{"compound": "SrCaPt2Al6 intermetallic", "space_group": "Amm2, No. 38", "method": "DFT (LDA)", "remark": "doubtful: it includes the strain energy of another functional's geometry", "energy of mixing ΔE_mix (reference states: SrPtAl3 and CaPtAl3, both in space group I4mm) [meV/atom]": 2.351}